Calculated properties

| Formula | Space group | System | Functional | Remark | ε<sub>s</sub> | experimental value |
|---|---|---|---|---|---|---|
| Sr5Ca3Te8 | R-3m | - | r²SCAN and r²SCAN+rVV10 | - | 10.7 | - |
| tetragonal TlSe | I4/mcm, #140 | - | r²SCAN and r²SCAN+rVV10 | - | 34.3 | - |
| AlPOTe<sub>2</sub>Se | P1, #1 | - | r²SCAN | doubtful | 8.6 | - |
| Mg<sub>4</sub>SeTe<sub>3</sub> | I-42m, #121 | under biaxial strain of +1.6% in the (001) plane | r²SCAN | - | 7.3 | - |
| Ca<sub>2</sub>MgAs<sub>2</sub> | Cmc2<sub>1</sub>, #36 | - | r²SCAN and r²SCAN+rVV10 | - | 14.8 | - |
| Ba<sub>2</sub>(TeO<sub>2</sub>)(TeO<sub>3</sub>) | Pm, #6 | - | r²SCAN | - | 11.0 | - |
| YSc(BO<sub>3</sub>)<sub>2</sub> | R-3, #148 | - | r²SCAN | - | 12.8 | - |
| HfO<sub>2</sub> | Pca2<sub>1</sub>, #29 | - | r²SCAN | - | 21.6 | HfO2 (orthorhombic ferroelectric, Pca21): static permittivity 30 (approximate value, polycrystalline film) |